Simulation summary

## Ni₄Mn (Immm)
DFT (PBEsol) results
bulk resistivity at room temperature: 26.0 uOhm cm